When fergusonite-type neodymium orthotantalate (T = 300 K) is calculated with r2SCAN, the wavenumber below which vibrational modes carry 50% of the heat current is 64 cm⁻¹ and the wavenumber below which vibrational modes carry 90% of the heat current is 289 cm⁻¹.
When Sr2CuO2F2 (space group I4/mmm) (at 600 K) is calculated with r2SCAN, the wavenumber below which vibrational modes carry 50% of the heat current is 80 cm⁻¹ and the wavenumber below which vibrational modes carry 90% of the heat current is 263 cm⁻¹.
We ran r2SCAN on barium yttrium silver oxide (BaYAgO3) (space group P21/m, #11) (T = 600 K) and found that its wavenumber below which vibrational modes carry 50% of the heat current is 39 cm⁻¹ and its wavenumber below which vibrational modes carry 90% of the heat current is 191 cm⁻¹.
When gadolinium oxide (Gd7O12) (space group R-3, #148) (T = 600 K) is calculated with r2SCAN, the wavenumber below which vibrational modes carry 50% of the heat current is 50 cm⁻¹ and the wavenumber below which vibrational modes carry 90% of the heat current is 128 cm⁻¹.
We ran r2SCAN+U+rVV10 on vanadium(III) oxide bromide (space group Pmmn, #59) (T = 300 K) and found that its wavenumber below which vibrational modes carry 50% of the heat current is 68 cm⁻¹ and its wavenumber below which vibrational modes carry 90% of the heat current is 334 cm⁻¹.
When ordered Mg0.5Hg0.5S (space group I-42d, #122) (T = 300 K) is calculated with r2SCAN, the wavenumber below which vibrational modes carry 50% of the heat current is 28 cm⁻¹ and the wavenumber below which vibrational modes carry 90% of the heat current is 174 cm⁻¹.
When YAlTe2 (space group Pm) (at 600 K) is calculated with r2SCAN+rVV10, the wavenumber below which vibrational modes carry 50% of the heat current is 58 cm⁻¹ and the wavenumber below which vibrational modes carry 90% of the heat current is 114 cm⁻¹.
We ran r2SCAN on calcium holmium tantalum oxide (Ca2HoTaO6) (space group P21/c, #14) (T = 300 K) and found that its wavenumber below which vibrational modes carry 50% of the heat current is 56 cm⁻¹ and its wavenumber below which vibrational modes carry 90% of the heat current is 234 cm⁻¹.